Simulation summary

| crystal | space group | method | unit-cell volume [Å³] | number of atoms in the cell |
|---|---|---|---|---|
| Se | Pm-3m | HSE06 | 21.66 | 1 |